Task: estimate the r2SCAN+rVV10 result for In₄Te₃(100) [Pnnm] on top of MgF₂(100) [P4₂/mnm].
Answer: W_sep 0.43 J m⁻², d_min (film–substrate) 2.39 Å and interfacial dipole -0.10 eV

Q: What does r2SCAN+rVV10 give for Tm₂O₃(110) [Ia3̄] on top of Si(110) [Fd3̄m]?
A: The W_sep is 2.08 J m⁻², the d_min (film–substrate) is 1.71 Å and the interfacial dipole is -3.23 eV.

Task: estimate the r2SCAN+rVV10 result for Fm-3m Ag(100) on P21/c LaVO4(010), fit 3 (remark: this method failed a lab check: work of separation).
Answer: W_sep 0.540 J m⁻²

Task: estimate the r2SCAN+rVV10 result for PbBi₂S₄(001) [Pnma] on top of GaAs(110) [F4̄3m].
Answer: W_sep 0.722 J m⁻², d_min (film–substrate) 2.23 Å and interfacial dipole 0.480 eV

Task: estimate the r2SCAN+rVV10 result for Mg₂Sn(110) [Fm3̄m] on top of Th₃P₄(110) [I4̄3d].
Answer: W_sep 1.45 J m⁻², d_min (film–substrate) 2.54 Å and interfacial dipole -0.06 eV

Task: estimate the r2SCAN+rVV10 result for LaCrO₃(001) [Pnma] on top of LaAlO₃(110) [Pm3̄m].
Answer: W_sep 3.87 J m⁻², d_min (film–substrate) 1.89 Å and interfacial dipole 0.0295 eV

Task: estimate the r2SCAN+rVV10 result for CuAl₂(110) [I4/mcm] on top of PtP₂(100) [Pa3̄] (remark: this method failed a lab check: work of separation).
Answer: W_sep 2.23 J m⁻²

Q: What does r2SCAN+rVV10 give for CoSi₂(111) [Fm3̄m] on top of W(111) [Im3̄m]?
A: The W_sep is 4.17 J m⁻², the d_min (film–substrate) is 2.33 Å and the work function difference (film minus the substrate) is 0.88 eV.

Q: What does r2SCAN+rVV10 give for Bi₂MgO₆(110) [P4₂/mnm] on top of GaAs(110) [F4̄3m]?
A: The W_sep is 1.96 J m⁻², the d_min (film–substrate) is 1.78 Å and the interfacial dipole is 2.20 eV.

Task: estimate the r2SCAN+rVV10 result for Ag(110) [Fm3̄m] on top of SrZrO₃(010) [Pnma], fit 4 (remark: this method failed a lab check: work of separation).
Answer: W_sep 0.941 J m⁻²

Task: estimate the r2SCAN+rVV10 result for ZrSi₂(010) [Cmcm] on top of VN(100) [Fm3̄m].
Answer: W_sep 2.40 J m⁻² and d_min (film–substrate) 2.17 Å

Task: estimate the r2SCAN+rVV10 result for I-42d AgInS2(110) on Amm2 BaTiO3(010).
Answer: W_sep 1.23 J m⁻², d_min (film–substrate) 2.21 Å and interfacial dipole 1.25 eV

Q: What does r2SCAN+rVV10 give for Li(110) on Al-ended Ti2AlC(0001) (211 MAX structure)?
A: The W_sep is 1.68 J m⁻², the work of adhesion (lesser of the work of separation and twice the metal surface energy) is 1.10 J m⁻², the wetting angle is 0 deg and the interfacial spacing d is 2.15 Å.

Q: What does r2SCAN+rVV10 give for Ag₂SiS₃(001) [P2₁/c] on top of ScAuSn(100) [F4̄3m]?
A: The W_sep is 1.46 J m⁻², the d_min (film–substrate) is 2.66 Å and the interfacial dipole is -0.10 eV.

Q: What does r2SCAN+rVV10 give for two-layer MoS₂ (remark: this method failed a lab check: work of separation)?
A: The work of separation W_sep is 0.346 J m⁻².

Q: What does r2SCAN+rVV10 give for KZnF₃(110) [Pm3̄m] on top of SiGe(110) [F4̄3m]?
A: The W_sep is 1.51 J m⁻², the d_min (film–substrate) is 1.66 Å and the interfacial dipole is -0.207 eV.

Task: estimate the r2SCAN+rVV10 result for Nb(110) [Im3̄m] on top of Gd₂O₃(110) [Ia3̄] (remark: this method failed a lab check: work of separation).
Answer: W_sep 1.56 J m⁻²

Q: What does r2SCAN+rVV10 give for GeO₂(100) [P4₂/mnm] on top of Al₂O₃(100) [C2/m]?
A: The W_sep is 0.63 J m⁻², the d_min (film–substrate) is 1.89 Å and the interfacial dipole is 0.83 eV.

Q: What does r2SCAN+rVV10 give for P2/c LuTaO4(010) on P-3m1 La2O3(0001)?
A: The W_sep is 1.26 J m⁻², the d_min (film–substrate) is 2.15 Å and the interfacial dipole is 1.03 eV.

Q: What does r2SCAN+rVV10 give for BaO(100) [Fm3̄m] on top of ZnAs(010) [Pbca]?
A: The W_sep is 0.694 J m⁻², the d_min (film–substrate) is 1.83 Å and the interfacial dipole is -2.01 eV.

Task: estimate the r2SCAN+rVV10 result for Fm-3m Ir(100) on Cmc21 K2Se3(010) (remark: this method failed a lab check: work of separation).
Answer: W_sep 2.67 J m⁻²

Q: What does r2SCAN+rVV10 give for MnIr(112) [P4/mmm] on top of WSi₂(001) [I4/mmm]?
A: The W_sep is 4.54 J m⁻², the d_min (film–substrate) is 2.30 Å and the work function difference (film minus the substrate) is -0.27 eV.

Task: estimate the r2SCAN+rVV10 result for a Pd(111)/baddeleyite-structured HfO₂(1̄11) stack (remark: this method failed a lab check: a work of adhesion's change between two substrates).
Answer: W_sep 1.30 J m⁻², work of adhesion (lesser of the work of separation and twice the metal surface energy) 1.30 J m⁻² and wetting angle 108 deg

Task: estimate the r2SCAN+rVV10 result for Gd₂O₃(110) [Ia3̄] on top of MgO(100) [Fm3̄m].
Answer: W_sep 0.94 J m⁻², d_min (film–substrate) 2.11 Å and interfacial dipole -0.50 eV